Simulation summary

Task: estimate the r²SCAN+rVV10 result for YTeO3(NO3) [Cmce].
Answer: elastic shear modulus 25.0 GPa, Young's modulus 62.1 GPa, Poisson's ratio (μ) 0.24, density 4.23 g/cm^3, bulk modulus B 35.5 GPa and A^U 2.4